{"compound": "Cs2MnTe2", "space_group": "Ibam", "method": "r2SCAN+rVV10", "cell volume [Å³]": 855.4, "number of formula units Z": 4}
{"compound": "KF (potassium fluoride)", "space_group": "Fm-3m", "method": "DFT (PBE)", "conventional cell volume (Z = 4) [Å³]": 159.0, "volume per atom [Å³]": 19.88}
{"compound": "CoNi3Si4Ti4", "space_group": "Pm", "method": "DFT-LDA", "cell volume [Å³]": 148.5, "number of atoms in the cell": 12}
{"compound": "Al3NbO7", "space_group": "Cmcm", "method": "hybrid DFT (HSE06)", "volume of the unit cell (44 atoms) [Å³]": 546.0}
{"compound": "Ho2InNi2", "space_group": "P4/mbm", "method": "DFT (r2SCAN)", "unit cell volume [Å³]": 192.9, "number of atoms in the cell": 10}
{"compound": "Ba2LaRh", "space_group": "P4/nmm", "method": "DFT (r2SCAN)", "cell volume V [Å³]": 346.6, "number of formula units Z": 2, "volume per atom [Å³]": 43.32}
{"compound": "Ba4CuO4", "space_group": "R-3m", "method": "DFT (r2SCAN)", "conventional cell volume (hexagonal axes, Z = 3) [Å³]": 661.2}
{"compound": "Bi2MoO6", "space_group": "Aea2", "method": "PET-OMat-S (machine-learned potential)", "cell volume V [Å³]": 525.1, "number of formula units Z": 4}